DFT results

At the PBEsol+DMFT level, Ru<sub>2</sub>LaSiAs (#107) (6 GPa) shows a Sommerfeld coefficient of 4.645 mJ/(mol K²).
According to PBEsol+DMFT, ZrTi2CuCd2 (I4/mmm) (on the lattice of ZrTi2CuIn2) has a Sommerfeld coefficient of 28.566 mJ/(mol K²).
According to PBEsol+DMFT, Ti2AgGa (Fm-3m) (on the lattice of Sc2AgGa) has a Sommerfeld coefficient of 7.540 mJ/(mol K²).
At the PBEsol+DMFT level, NiCu<sub>2</sub>Co<sub>2</sub> (#2) shows a Sommerfeld coefficient of 94.30 mJ/(mol K²).